Computed values

MoNiIr (Imm2) | r²SCAN | cell volume (6 atoms) 80.52 Å³
strontium stannate (SrSnO3) (Imma) | r2SCAN+D3(BJ) | unit cell volume 262.9 Å³ | number of atoms in the cell 20 | volume per atom 13.15 Å³
Hf3Si3N8 (Imm2) | GGA-PBEsol | cell volume V 311.5 Å³ | number of atoms in the cell 28
Ni3Te4 (C2/m) | MACE-MPA-0 (machine-learned potential) | volume of the unit cell (Z = 2) 291.5 Å³ | volume per atom 20.82 Å³
LiScSeS (R3m) | r²SCAN | unit cell volume (hexagonal axes) 230.9 Å³ | number of formula units Z 3
Mg2Hg2SSe3 (P3m1) | r²SCAN | volume of the conventional unit cell (8 atoms) 216.1 Å³
bismuth monotelluride (BiTe) (Fm-3m) | PBE+D3(BJ) | volume of the unit cell (8 atoms) 263.0 Å³ | volume per atom 32.88 Å³
Ag2Al2SSe3 (C2) | LDA | conventional cell volume 357.9 Å³ | number of formula units Z 2
W3MoCr2 (P4/mmm) | PET-OMat-S (machine-learned potential) | volume of the unit cell 87.65 Å³ | number of formula units Z 1
KNa2Nb3S9 (P3m1) | PET-OMat-S+D3(BJ) (machine-learned potential) | volume of the conventional unit cell (15 atoms) 344.9 Å³
NiReS4 (P2/m) | PET-OMat-S (machine-learned potential) (remark: doubtful: it relaxed to a cell whose proportions differ from the given one's by over 8%) | unit cell volume (Z = 1) 94.84 Å³
Ag6Zn (C2/m) | SG4 | cell volume (Z = 2) 227.9 Å³ | volume per atom 16.28 Å³
Hg2AuS2F (C2) | r2SCAN+D4 | volume of the conventional unit cell 529.4 Å³ | number of atoms in the cell 24
Be5CN2 (P63mc) | r²SCAN | unit cell volume 109.8 Å³ | number of atoms in the cell 16
Hf3GaSi2 (Cmcm) | r²SCAN | cell volume (24 atoms) 417.1 Å³ | volume per atom 17.38 Å³
YSc2S3 (P-3m1) | r²SCAN | unit cell volume (6 atoms) 112.8 Å³ | volume per atom 18.80 Å³
rhodium(III) bromide (RhBr3) (C2/m) | r2SCAN+rVV10 | volume of the unit cell 413.6 Å³ | number of formula units Z 4
Y5Sc4Rh4 (I4/m) | PET-OMat-S (machine-learned potential) | cell volume V (Z = 2) 596.2 Å³
CdNi(SO4)2 (P-3m1) | r2SCAN+U | unit cell volume 143.9 Å³ | number of atoms in the cell 12
ε-FeSi (P213) | revPBE | conventional cell volume (8 atoms) 89.12 Å³ | volume per atom 11.14 Å³
Na5ReO6 (C2/m) | r²SCAN | unit cell volume 283.4 Å³ | number of formula units Z 2
YScCuIn (F-43m) | GGA-PBEsol | unit cell volume 341.4 Å³ | number of atoms in the cell 16 | volume per atom 21.34 Å³
InSbO4 (Cmmm) | r²SCAN | unit cell volume (12 atoms) 148.1 Å³
BaMgP (P4/nmm) | r2SCAN+rVV10 | unit cell volume 185.0 Å³ | number of atoms in the cell 6 | volume per atom 30.83 Å³